Calculated properties

At the rev-vdW-DF2 level, Y2BiO2 in I4/mmm (+2.4% biaxial strain in the (100) plane) shows a lowest optical phonon at the zone centre (negative if imaginary) of 52.60 cm⁻¹.
At the r²SCAN level, Ge-doped WSi$_{2}$(110)/Si(001) interface (Ge on Si site) (1.12×10¹⁴/cm²) (remark: an idealized interface; this method failed its lab check) shows an electron barrier of 0.58 eV and a hole barrier of 0.20 eV.
According to HSE, the point defect Nb$_{W}$ in I-Cu$_{2}$WS$_{4}$ has a transition level above valence band (0/-1) of 0.51 eV and a transition level below conduction band (0/-1) of 1.82 eV.
According to rSCAN, ScGa$_{3}$Al$_{2}$N$_{6}$ in P2, #3 has a theoretical band gap of 3.4 eV.
According to r²SCAN, SrNi3Sn2 in P63/mmc has a resistivity times mean free path along worst axis of 84.1 ×10⁻¹⁶ Ω m².
At the r²SCAN shifted to the HSE06 gap level, ilmenite NaSbO$_{3}$ in R-3, #148 shows an onset of direct absorption at 1 per μm of 5.10 eV, a theoretical onset above band gap of 0.41 eV, an onset of direct absorption at 10 per μm of 5.49 eV, a direct absorption at 589 nm of 0.00 per μm and an efficiency of an ideal solar cell 0.5 μm thick by direct absorption of 0.0 %.
At the r²SCAN+U level, AcFeIrO$_{6}$ in P312, #149 shows an electron density of states mass of 1.9 m_e, an effective density of conduction states at 300 K of 6.6e+19 per cm³, a distance to the next conduction band of its spin of 0.42 eV, a hole mass of 5.2 m_e, a hole density of states mass of 8.3 m_e and an effective density of valence states at 300 K of 6e+20 per cm³.
According to HSE, La$_{2}$O$_{2}$(CO$_{3}$) in Cmcm, #63 has a theoretical band gap of 5.5 eV.
According to r²SCAN, Ca2Pt4CuAs3 in P-4m2 has an absorption of a small sphere in water (400 to 700 nm) of 20 μm²/μm³ and an absorption of a small sphere in water (700 to 1350 nm) of 8.1 μm²/μm³.
At the r²SCAN level, Mo$_{3}$RhB$_{3}$ in Cmcm, #63 shows an elastic constant (C44) of 196 GPa, an elastic constant (C55) of 211 GPa and an elastic constant (C66) of 213 GPa.
At the r²SCAN+rVV10 shifted to the HSE06 gap level, C7H24NNaO5S2 in P-1 shows an onset of direct absorption at 1 per μm of 4.13 eV, a theoretical onset above band gap of 0.32 eV, an onset of direct absorption at 10 per μm of 4.63 eV, a direct absorption at 589 nm of 0.00 per μm and an efficiency of an ideal solar cell 0.5 μm thick by direct absorption of 0.0 %.
According to r²SCAN, BaMg$_{2}$Zn$_{4}$Al in R-3m, #166 has a wavelength (dip in reflectance) of 410 nm and a reflectance (dip in reflectance) of 67 %.
At the r²SCAN level, YZr$_{2}$ in Cmcm, #63 shows an absorption of a small sphere in water (400 to 700 nm) of 14 μm²/μm³ and an absorption of a small sphere in water (700 to 1350 nm) of 4.5 μm²/μm³.
According to r²SCAN, LiZr$_{5}$P$_{6}$ in C2/m, #12 has an interband ε2 (0.5 eV) of 29, an interband ε2 (0.75 eV) of 22, an interband ε2 (1 eV) of 15, an interband ε2 (1.25 eV) of 11, an interband ε2 (1.5 eV) of 9.4 and an interband ε2 (2 eV) of 11.
At the r²SCAN+rVV10 with HSE06 band edges level, the hexagonal K$_{3}$As(0001)/hexagonal MoS$_{2}$(0001) heterointerface shows a valence offset (film less substrate) of 0.897 eV and a conduction offset (film less substrate) of 0.179 eV.
According to r²SCAN+U, FeSeO$_{4}$·H$_{2}$O in C2/c, #15 has a mean Bader charge (Fe) of 1.56 e, a mean Bader charge (H) of 0.65 e, a mean Bader charge (Se) of 2.98 e and a mean Bader charge (O) of -1.17 e.
According to r²SCAN+rVV10 with HSE06 band edges, the point defect V$_{Ag}$ in YAgTe$_{2}$ in P-42$_{1}$m, #113 has a transition level above valence band (0/-1) of 0.02 eV and a transition level below conduction band (0/-1) of 1.43 eV.
According to revPBE+D3, ZnO has a formation energy of -1.3 eV/atom. Measurements on it find a formation enthalpy of -348.3 kJ/mol (zincite, 298 K).
At the GGA-PBEsol level, In2AsSb in P-4m2 shows an elastic constant C44 of 29.54 GPa, a Poisson's ratio (Hill average) of 0.297, a Vickers hardness (empirical estimate) of 3.413 GPa, a longitudinal speed of sound in a polycrystal of 3.727 km/s, a transverse speed of sound in a polycrystal of 2.002 km/s and an elastic Debye temperature of 211.0 K.
At the r²SCAN+rVV10 level, single-layer WSSe (S side down)/Cu(100) shows a unrelaxed work of separation of 0.948 J/m², a spacing of 2.304 Å, a work function of the contact of 4.672 eV and a change of vacuum level on adding the sheet of -0.797 eV.
At the r²SCAN shifted to the HSE06 gap level, Pr$_{3}$WO$_{6}$Cl$_{3}$ in P6$_{3}$/m, #176 (remark: 4f levels left out) shows an onset of direct absorption at 1 per μm of 4.54 eV, a theoretical onset above band gap of 0.03 eV, an onset of direct absorption at 10 per μm of 4.92 eV, a direct absorption at 589 nm of 0.00 per μm and an efficiency of an ideal solar cell 0.5 μm thick by direct absorption of 0.0 %.
According to r²SCAN + spin-orbit coupling, MgFeGe in P4/nmm has a spin magnetisation of 0.61 T.
According to r²SCAN, TiRhIrIn in F-43m, #216 has a plasma frequency of 3.11 eV, a rms Fermi velocity of 3.43 ×10⁵ m/s, a resistivity times mean free path of 18.4 ×10⁻¹⁶ Ω m² and a spin polarisation of current of 52 %.
At the r²SCAN level, LiNd5S8 in I-4 shows a nearest neighbours (Li–S) of 2.82 Å and a nearest neighbours (Nd–S) of 2.84 Å.